Computed values

| Crystal | Space group | Method | Result |
|---|---|---|---|
| TaWN₂ | No. 156 | GGA-PBE | volume of the unit cell 49.80 Å³; number of atoms in the cell 4 |
| barium aluminum niobate | No. 225 | RPBE | volume of the unit cell 531.5 Å³; number of formula units Z 4 |